DFT results

r2SCAN meta-GGA predicts that Be₂PN₃ (#36) (remark: signs depend on the cell's orientation) has an electronic term of the EO tensor element r33 of -0.26 pm/V, an electronic term of the EO tensor element r13 of 0.43 pm/V, an electronic term of the EO tensor element r51 of 0.42 pm/V, an electronic term of the EO tensor element r42 of 0.34 pm/V and an electronic term of the EO tensor element r23 of 0.36 pm/V.
r2SCAN meta-GGA predicts that Ba₃Pb₂(BO₃)₃Br (#20) (remark: signs depend on the cell's orientation) has an electronic term of the EO tensor element r52 of -0.35 pm/V, an electronic term of the EO tensor element r41 of -0.35 pm/V and an electronic term of the EO tensor element r63 of -0.35 pm/V.
r2SCAN meta-GGA predicts that AgCd₂GaS₄ (#121) (remark: signs depend on the cell's orientation) has an electronic term of the EO tensor element r41 of 1.55 pm/V and an electronic term of the EO tensor element r63 of 1.51 pm/V.